According to diffusion Monte Carlo on cohesion (with LDA's fixed nodes), CsCl-type CsI [Pm-3m] has an E_coh (DMC) of 2.93 eV atom⁻¹. In the lab, it shows a cohesive energy of 127 kcal/mol, or 2.75 eV per atom (eight-coordinate structure).

According to diffusion Monte Carlo on cohesion (with LDA's fixed nodes), Se (selenium) [R-3] has an E_coh (DMC) of 2.46 eV atom⁻¹. In the lab, Se (P3121) shows a cohesive energy of 227.2 kJ/mol, or 2.355 eV per atom (sublimation enthalpy at 298 K).

According to diffusion Monte Carlo on cohesion (with LDA's fixed nodes), orthorhombic magnesium silicon nitride [Pna2_1] has an E_coh (DMC) of 5.351 eV atom⁻¹.

According to diffusion Monte Carlo on cohesion (with LDA's fixed nodes), BaCdPF [P4/nmm] has an E_coh (DMC) of 3.75 eV atom⁻¹.

At the diffusion Monte Carlo on cohesion (with LDA's fixed nodes) level, CsTe2S4 [P2_1/c] shows an E_coh (DMC) of 2.705 eV atom⁻¹.